Calculated properties

We ran DFT (LDA) on reidite (zirconium orthosilicate) (+2.4% biaxial strain in the (001) plane) and found that its lowest zone-center optical phonon frequency (negative if imaginary) is 201.3 cm^-1. When Ba5SrTe2Se4 [C2/m, monoclinic] is calculated with SevenNet-l3i5 (machine-learned potential), the lowest zone-center optical phonon frequency (negative if imaginary) is 40.63 cm^-1.